Simulation summary

With PET-OMAD-S (machine-learned potential), we obtain for Sc5Al3N8 (Pmmm) a frequency of the lowest Γ-point optical mode (negative values denote imaginary frequencies) of 140.2 cm^-1.
With r²SCAN+rVV10 with HSE06 band edges, we obtain for HoRh(110) [Pm-3m]/NaCl(110) [Fm-3m] (remark: this method failed a lab check: a barrier's change between two metals on one substrate; 4f levels left out) a Schottky barrier to the conduction band of 1.45 eV and a Schottky barrier to the valence band of 5.24 eV.
Calculations on VNi3Si2 (P-6m2) with PET-OMat-S (machine-learned potential) yield a ΔE<sub>f</sub> of -0.29 eV/atom.
With r2SCAN meta-GGA, we obtain for the Ca-Ag-Al compound Ca<sub>3</sub>Ag<sub>4</sub>Al<sub>7</sub> (P-1) an average DOS within approximately ±0.4 eV of the Fermi level of 0.355 states/eV per atom.
Calculations on V<sub>3</sub>GaO<sub>8</sub> (vanadium gallium oxide) (Cm) (-1.2% strain applied along the [010] axis) with SevenNet-l3i5 (machine-learned potential) yield a frequency of the lowest Γ-point optical mode (negative values denote imaginary frequencies) of 95.01 cm^-1.
With r²SCAN+rVV10, we obtain for Cu1 Ge1 Sc1 Te3 (Cmcm) a ρλ along the worst axis of 148 ×10⁻¹⁶ Ω m².
With DFT (PBEsol), we obtain for the Mg-Y-Rh compound MgY<sub>2</sub>Rh (P4/mmm) a C33 of 49.82 GPa, a C44 of 31.21 GPa, a Drude ħω_p (rms average over x, y and z) of 4.305 eV, a basal-plane Drude plasma energy ħω_p of 4.566 eV, an unscreened plasma frequency along c of 3.731 eV and a direction-averaged ρλ of 12.70 10⁻¹⁶ Ω m².
Calculations on TlErSe<sub>2</sub> (thallium erbium selenide) (R-3m) with r²SCAN + spin-orbit coupling yield an intrinsic Seebeck coefficient along the a axis at 900 K of 224 μV K⁻¹ and a c-axis Seebeck coefficient α<sub>c</sub> (undoped, T = 900 K) of 486 μV K⁻¹.